| compound | symmetry | system | functional | remark | result |
|---|---|---|---|---|---|
| NaBa3N | P63/mmc | neutral N vacancy, 30-atom cell, from the pure elements | SevenNet-l3i5 (machine-learned potential) | - | defect formation energy 1.64 eV |
| non-crystalline ZnInSnMgOx (Zn:In:Sn:Mg = 36:24:22:18) | - | - | r2SCAN+rVV10 | a learned potential made the glass; this method failed its lab check; its conductivities tend to be low | harmonic (Allen-Feldman) thermal conductivity at 100 K 0.432 W/mK; harmonic (Allen-Feldman) thermal conductivity at 150 K 0.572 W/mK; harmonic (Allen-Feldman) thermal conductivity at 200 K 0.670 W/mK; harmonic (Allen-Feldman) thermal conductivity at 250 K 0.737 W/mK; harmonic (Allen-Feldman) thermal conductivity at 400 K 0.840 W/mK; harmonic (Allen-Feldman) thermal conductivity at 500 K 0.871 W/mK |